## rhombohedral Cd₂SeTe in R3̄m
r²SCAN+rVV10 results
volume of the conventional unit cell (hexagonal axes): 302.4 Å³
number of formula units Z: 3

## hexagonal Nb₄Se₈Ti in P6₃/mmc
r²SCAN+rVV10 results
cell volume: 536.4 Å³
number of formula units Z: 2
volume per atom: 20.63 Å³

## orthorhombic ordered Ba₀.₅Sr₀.₅GaF₅ in Imm2
SevenNet-l3i5 (machine-learned potential) results
unit cell volume: 466.6 Å³
number of atoms in the cell: 28
volume per atom: 16.66 Å³

## Cs2KI3 in P-3m1
PBEsol results
cell volume: 307.2 Å³
number of formula units Z: 1

## orthorhombic Hg₉Li in Pmmm
HISS results
cell volume (Z = 1): 240.3 Å³

## ScRh6P4 in P-6
r²SCAN+rVV10 results
cell volume V: 152.5 Å³
number of formula units Z: 1

## orthorhombic As₃In₅PSb in Imm2
MS-PBEl results
volume of the unit cell: 593.3 Å³
number of formula units Z: 2

## monoclinic Ca₂SrTe₄Y in P2/m
r²SCAN+SOC results
unit-cell volume (Z = 1): 260.2 Å³
volume per atom: 32.53 Å³

## rhombohedral ordered AsGaS₁.₅Te₁.₅ in R3m
rev-vdW-DF2 results
unit cell volume (hexagonal axes): 701.7 Å³
number of atoms in the cell: 30

## tetragonal AuPd₃ in I4/mmm
PET-OMat-S (machine-learned potential) results
volume of the unit cell (Z = 4): 254.9 Å³
volume per atom: 15.93 Å³

## Ni2TaAl in Fm-3m
LAK results
unit-cell volume: 216.0 Å³
number of formula units Z: 4

## orthorhombic ordered WSi₁.₅Ge₀.₅ in Amm2
PET-MAD-S 1.6 (machine-learned potential) results
unit cell volume (12 atoms): 165.1 Å³

## Ag7Zr6F31 in R-3
r2SCAN results
unit cell volume (hexagonal axes, Z = 3): 1645 Å³

## Mn2Rh2B in P4/mmm
r2SCAN results
conventional cell volume: 66.30 Å³
number of formula units Z: 1

## tetragonal Ge₃Si in P4̄m2
Tersoff (force field) results
conventional cell volume: 87.74 Å³
number of formula units Z: 1

## trigonal Cu₂InO₄Sc in P3̄m1
MACE-MPA-0 (machine-learned potential) results
conventional cell volume: 109.9 Å³
number of atoms in the cell: 8

## orthorhombic B₂MoW in Amm2
PBE results
conventional cell volume: 83.52 Å³
number of formula units Z: 2
volume per atom: 10.44 Å³

## rhombohedral AgF₄H₃ in R3̄c
r2SCAN results
volume of the conventional unit cell (hexagonal axes, Z = 6): 478.1 Å³

## tetragonal AsLaZr in P4/nmm
r2SCAN results
unit cell volume: 151.0 Å³
number of atoms in the cell: 6

## tolbachite (CuCl2) in C2/m
PBE0 results
cell volume V: 159.5 Å³
number of formula units Z: 2
volume per atom: 26.58 Å³

## TlInTeO6 in P42nm
r²SCAN+rVV10 results
unit-cell volume: 229.7 Å³
number of formula units Z: 2

## O3-CoNaO₂ in R3̄m
r2SCAN results
unit-cell volume (hexagonal axes): 111.3 Å³
number of atoms in the cell: 12

## monoclinic C₃ClN in P2₁/m
HSE06+D3 results
cell volume V: 190.9 Å³
number of formula units Z: 2

## β-BrHfN
MACE-MPA-0+D3(BJ) (machine-learned potential) results
unit-cell volume (hexagonal axes): 336.2 Å³
number of atoms in the cell: 18
volume per atom: 18.68 Å³

## orthorhombic ordered RhGa₀.₅Al₀.₅ in Pmma
r2SCAN results
unit cell volume: 106.9 Å³
number of atoms in the cell: 8

## tetragonal HfRuSi₂Ti in I4̄m2
HSE06 results
unit cell volume (Z = 2): 156.6 Å³

## monoclinic AgO₂P in Pm
MACE-MPA-0+D3(BJ) (machine-learned potential) results
remark: doubtful: it relaxed to a cell whose proportions differ from the given one's by over 8%
unit cell volume: 61.16 Å³
number of atoms in the cell: 4
volume per atom: 15.29 Å³

## alpha-Sn in Fd3̄m
PET-OMAD-S (machine-learned potential) results
unit cell volume (8 atoms): 278.3 Å³
volume per atom: 34.79 Å³

## trigonal Ag₂Ca₃ in P3̄m1
LDA results
cell volume (5 atoms): 134.9 Å³
volume per atom: 26.99 Å³

## NiAs-type STi
r²SCAN+rVV10 results
conventional cell volume (4 atoms): 58.78 Å³

## hexagonal AsHLaNa in P6̄m2
PBE results
unit-cell volume (Z = 1): 78.12 Å³

## tetragonal Be₂N₂Sr in I4/mcm
SG4 results
unit cell volume (20 atoms): 233.1 Å³
volume per atom: 11.65 Å³